Computed values

* ZnAlON (Pmc2_1, orthorhombic): r²SCAN electronic permittivity 4.20, ionic permittivity 4.88, refractive index 2.05, birefringence 0.012, reflectance below the gap 0.118, electronic polarisability 5.47 Å³ per formula unit
* amorphous Al80Si12B8 oxynitride with 27% N: r²SCAN (remark: a learned potential made the glass) static dielectric constant 8.721
* AgZn3Al (Cm): r²SCAN nearest neighbours (Zn–Al) 2.63 Å, nearest neighbours (Zn–Zn) 2.64 Å, nearest neighbours (Ag–Zn) 2.71 Å
* AgCdInSe3 (Cm), interstitial H: a hydrogen-like model (on r2SCAN+rVV10's band mass) (remark: a hydrogen-like estimate) defect's deepest level, from the nearer band edge 0.01 eV, defect's donor level, below the conduction-band bottom 0.01 eV
* RhGeRuO6 (P4_2nm, tetragonal): r²SCAN net magnetic moment 0.11 μB/atom
* Ba3Te2O9 (P63/mmc), Tb on Ba's site, site 2c at 1/3 2/3 0.25, in the growth that favours it most: r2SCAN with HSE06 band edges formation energy with Fermi level at valence band top (charge -1) 6.51 eV
* RaF2 (Fm-3m, cubic): HSE06, on the structure from r2SCAN+rVV10, of the electrons alone, at long wavelengths birefringence in HSE06 0.000, refractive index in HSE06 1.500
* AgMnAuO4 (Imma, orthorhombic): r2SCAN+U mean electron effective mass 3.70 m_e
* CuAlSi (F-43m): r²SCAN states at the Fermi level per eV per atom of its element (Cu 3d) 0.086, states at the Fermi level per eV per atom of its element (Al 3p) 0.090, states at the Fermi level per eV per atom of its element (Si 3p) 0.18
* Zr3Ti2Ag (P4/mmm, tetragonal), (110) facet, film 6.5 angstroms in thickness: WC (remark: doubtful: it includes the strain energy of another functional's geometry) surface energy 1.72 J/m2
* In6P5As (C222, orthorhombic): GGA-PBEsol hole mass (harmonic mean over directions) 0.084 m_e, shear modulus (Hill average) 31.27 GPa, Young's modulus (Hill average) 80.82 GPa, Poisson's ratio (Hill average) 0.292, Vickers hardness (empirical estimate) 4.722 GPa
* BaVSi2O7 (Cmcm, orthorhombic): r2SCAN+U rms displacement along one axis at 298 K (Ba) 0.079 Å, rms displacement along one axis at 298 K (V) 0.069 Å, rms displacement along one axis at 298 K (Si) 0.066 Å, rms displacement along one axis at 298 K (O) 0.094 Å
* Ba3SrAg4Se6 (Cm), -0.5% biaxial strain in the (100) plane: HSE computed smallest direct gap 1.987 eV, energy relative to the unstrained cell 0.339 meV/atom, mean in-plane stress, positive in tension -0.398 GPa
* C4H6N2O4 (P-1, triclinic): HSE06+D3(BJ) computed smallest direct gap 4.813 eV
* Ti6Si2B (P-62m, hexagonal): r²SCAN shear modulus 112 GPa, Young's modulus 271 GPa
* CoPtNiAl (R3m, rhombohedral): GGA-PBEsol lowest optical phonon at the zone centre (negative if imaginary) 77.08 cm⁻¹